[HSE06] Cl5Cs2Ni (space group P4/mmm): calculated band-gap energy = 1.85 eV
[r²SCAN] N3OTi4(100) slab (space group Pm-3m), outermost layer Ti2ON, subsurface Ti2N2 and, on the other side, outermost layer Ti2N2, subsurface Ti2ON: mean specific surface energy = 1.40 J/m², mean direction-averaged surface stress (tensile positive) = 4.9 N/m
[r²SCAN] HfPt5Sb (space group P4/mmm): avg. Bader charge (Hf) = 2.03 e, avg. Bader charge (Pt) = -0.58 e, avg. Bader charge (Sb) = 0.85 e
[r²SCAN+D4] NPSr3 (space group Cm): volume = 27.2 Å³/atom
[r²SCAN+U] NiO6RuTe (space group P-31c): calculated E_gap with SO coupling = 0.00 eV
[LDA] tetragonal HfO3Sr (space group I4/mcm): volume = 13.2 Å³/atom
[PBEsol] FrAgSnCl2F4 (space group C2): average electronic part of the relative permittivity = 2.471, static refractive index n(0) averaged over directions = 1.572
[r²SCAN] HfMgPt6 (space group P4/mmm): ε″ (interband, 0.5 eV) = 23, ε″ (interband, 0.75 eV) = 35, ε″ (interband, 1 eV) = 31, ε″ (interband, 1.25 eV) = 27, ε″ (interband, 1.5 eV) = 26, ε″ (interband, 2 eV) = 27
[LDA] FeIrPd6 (space group P4/mmm): total magnetic moment per atom = 0.46 μB per atom
[r²SCAN] ScYZn4 (space group Immm): absorption cross section per particle volume (C_abs/V) for a small sphere immersed in water, 400 to 700 nm = 25 μm²/μm³, absorption cross section per particle volume (C_abs/V) for a small sphere immersed in water, 700 to 1350 nm = 6.6 μm²/μm³
[PBEsol] Ir3LaPt2 (space group P6/mmm): a-axis length = 5.329 Å, length of lattice vector c = 4.325 Å, calculated density = 17.26 g/cm3, mean distance to the closest neighbouring atom = 2.724 Å
[PBEsol] BaN2 (space group C2/c), with the lattice vectors of RaN2: density of states N(E) averaged over approximately E_F ± 0.2 eV = 0.495 states/eV per atom
[r²SCAN] Ca2RhSbO6 (space group P21/c): static ε_r = 13.9
[r²SCAN+rVV10] Cl2IrP (space group P3m1): volume = 20.0 Å³/atom
[Boltzmann equation in r²SCAN] Ge4Mg3Pb2S16Sr2Tl2 (space group I-42d), temperature: 300: Tr(κ_L)/3 at 300 K from DFT (r2SCAN) and the Boltzmann transport equation = 0.42 W m⁻¹ K⁻¹, smallest eigenvalue of the κ_L tensor at 300 K (r2SCAN-BTE) = 0.36 W m⁻¹ K⁻¹, κ_L,max/κ_L,min at 300 K (r2SCAN, BTE) = 1.23, mean phonon Γ/ω (r2SCAN, 300 K) = 4.5 %, wave-like tunneling fraction of the lattice thermal conductivity at 300 K calculated with r2SCAN = 60 %
[r²SCAN] Cu3AsS4 (space group P-43m), Ge substituting for S, 1 in 16: ΔE_sub = 1.52 eV
[r²SCAN] FeGeOS (space group P2_12_12_1): electric field gradient (EFG) V_zz at iron nuclei = 12.4 ×10²¹ V/m², Fe quadrupolar asymmetry parameter η_Q = 0.33, electric field gradient (EFG) V_zz at germanium nuclei = -17.4 ×10²¹ V/m², Ge quadrupolar asymmetry parameter η_Q = 0.16, size of the Ge NMR quadrupolar coupling C_Q = 82.5 MHz, highest pure quadrupole resonance frequency of germanium = 13.7 MHz
[r²SCAN + SOC] Cu2F6In (space group Pnnm): copper orbital moment m_orb for S ∥ c = 0.032 μ_B, orbital magnetic moment of copper with spins along the a axis = 0.055 μ_B
[LAK] wurtzite SZn, biaxial ε_∥ = +1%, (10-10) plane: calculated smallest valence-to-conduction band gap at the same k-point = 3.145 eV; vs experiment: unstrained SZn (2H, P63mc): band gap = 3.91 eV (2 K, gap at Gamma)
[r²SCAN] Nb2O11Sr6 (space group P1): elastic stiffness constant C44 = 49.1 GPa, elastic stiffness constant C55 = 47.4 GPa, elastic stiffness constant C66 = 46.1 GPa, elastic stiffness constant C14 = -0.9 GPa, elastic stiffness constant C15 = 3.6 GPa, elastic stiffness constant C16 = 4.4 GPa
[r²SCAN+U] CoIrO6Sr2 (space group P-1): absolute local spin moment on Co including SOC = 2.64 μ_B, absolute local spin moment on Ir including SOC = 1.05 μ_B
[r²SCAN] Ag2Ti4O9 (space group C2/m), neutral Ag vacancy, site 4i at 0.02 0 0.38, Ag-rich: defect formation energy (no ionic relaxation) = 0.90 eV, change in total magnetic moment = 1 μ_B
[r²SCAN] MgNb4Rh5 (space group P4/mmm): avg. Bader charge (Mg) = 1.57 e, avg. Bader charge (Nb) = 1.09 e, avg. Bader charge (Rh) = -1.18 e
[r²SCAN, harmonic] delta-CW: maximum phonon frequency (r2SCAN) = 756 1/cm, lowest r2SCAN vibrational frequency among modes that double the unit cell (negative for an imaginary mode) = 171 1/cm, high-to-low edge ratio of the lowest-lying vibrational band gap at the r2SCAN level (1 if no gap opens) = 1.86, harmonic vibrational heat capacity per unit volume at 298 K calculated with r2SCAN = 2.771 MJ/(m³·K)
[HSE06+D3] zinc-blende GeSi: calculated band-gap energy = 1.05 eV; vs experiment: Si0.5Ge0.5 (alloy, amorphous): optical gap = 1.43 eV (film, hydrogenated a-Si,Ge:H, about 50 at.% Ge, magnetron sputtered, Tauc plot)
[HSE06] As2K5Li (space group P6_3/mmc): calculated E_g^dir = 0.91 eV, calculated E_gap with SO coupling = 0.83 eV
[r²SCAN + SOC] CrRh3 (space group P6_3/mmc): magnetic anisotropy constant K = 0.45 MJ/m³, magnetic anisotropy energy (MAE) = 0.15 meV per magnetic atom
[r²SCAN+rVV10] AgIn2Se4 (space group P-42m): resistivity × MFP, worst axis = 67.7 ×10⁻¹⁶ Ω m²
[r²SCAN+rVV10 with HSE06 band edges] Pm-3m LuMg(100) on Pnma LaBO3(101) (remark: this method failed a lab check: a barrier's change between two metals on one substrate): electron barrier height = 1.39 eV, hole barrier height = 5.34 eV
[PBEsol] Mo4Nb2Ti3 (space group P-3m1): density of states N(E) averaged over approximately E_F ± 0.2 eV = 1.090 states/eV per atom, G_VRH = 58.13 GPa, Young's modulus E in the Hill approximation = 158.2 GPa, single-crystal elastic constant C11 = 265.5 GPa, single-crystal elastic constant C12 = 150.4 GPa, single-crystal elastic constant C13 = 145.8 GPa
[r²SCAN] CdN2Si (space group I-42d): ordinary index of refraction n_o (E ⊥ c) = 2.334, refractive index for polarisation parallel to the c-axis = 2.270
[r²SCAN] BaO3Sr2 (space group Immm), at 300 kelvin: phonon thermal conductivity = 3.7 W m⁻¹ K⁻¹, isotope-pure lattice thermal conductivity (LTC) = 3.7 W m⁻¹ K⁻¹, polycrystalline lattice thermal conductivity (100 nm grain size) = 2.4 W m⁻¹ K⁻¹, lattice thermal diffusivity = 1.8 mm²/s, volumetric specific heat at constant volume = 2.04 MJ/(m³ K), heat-capacity-weighted anharmonic linewidth (% of frequency) = 4.9